Simulation summary

Q: What does r²SCAN+SOC give for PbPtS2O8 (C2/m)?
A: The r2SCAN gap with SOC is 2.13 eV.